the strontium magnesium gold germanide SrMg2Au2Ge2 [R-3m, rhombohedral] was studied in DFT-HSE06, where its calculated energy band gap equals 0.0 eV.
Ca(SH)Cl [C2/m, monoclinic] was studied in r2SCAN+rVV10, where its average Bader volume per Ca atom equals 13.5 Å³, its average Bader volume per H atom equals 7.0 Å³, its average Bader volume per S atom equals 33.8 Å³ and its average Bader volume per Cl atom equals 35.7 Å³.
the Sr-Ni-Ga compound Sr3Ni2Ga9 [Immm, orthorhombic] was studied in DFT-r2SCAN, where its volume equals 20 Å³ per atom.
the Hf-Fe-Ir compound Hf2FeIr [P4/mmm, tetragonal] was studied in DFT-r2SCAN, where its site-resolved magnetic moment (Hf) equals -0.20 Bohr magnetons, its site-resolved magnetic moment (Fe) equals 1.56 Bohr magnetons and its site-resolved magnetic moment (Ir) equals 0.25 Bohr magnetons.
the strontium palladium bismuth phosphide SrPd7Bi2P2 [C2/m, monoclinic] was studied in DFT-r2SCAN, where its D(E_F) equals 0.40 per eV per atom.
SrLaAsS [R3m, rhombohedral] was studied in r2SCAN and r2SCAN+rVV10 (remark: signs depend on the cell's orientation), where its bare electronic contribution to r33 equals -1.69 pm/V, its bare electronic contribution to r13 equals 0.45 pm/V, its bare electronic contribution to r22 equals -1.30 pm/V and its bare electronic contribution to r51 equals 0.53 pm/V.
the La4TeS3(10-11) surface [P63/mmc, hexagonal] was studied in DFT-r2SCAN, where its surface formation energy equals 0.9 J/m2.
Ge2TeS3 [C2, monoclinic] (+1% uniaxial strain along [010]) was studied in HSE06+BSE, where its binding energy of the lowest zero-momentum exciton equals 0.394 eV.
Within r2SCAN+rVV10, La6P2TeSe3 [C2/m, monoclinic] is found to have a lightness (L*) of 46, an a* of -7, a b* (CIELAB color) of -17 and a CIELAB chroma C* of 19.
Within the study of a molecule's splitting in DFT (r2SCAN, on a path from the gas that only a learned potential relaxed), a (010)-oriented surface of Zr-Cu-Sn compound ZrCuSn [Pnma, orthorhombic] (remark: on (010)) is found to have a r2SCAN E_act for surface dissociation of H2 (gas-phase initial state) of 0 eV.
A V_Zn center in zinc palladium fluoride ZnPdF6 [R-3, rhombohedral] (in the growth that favours it most) was studied in r2SCAN with HSE06 band edges, where its formation energy at the VBM for charge state -2 equals 6.88 eV.
Within DFT-r2SCAN, the Nb-V-W compound NbV2W [Fm-3m, cubic] is found to have a reflectance trough wavelength of 710 nm and a R at the reflectance dip of 52 %.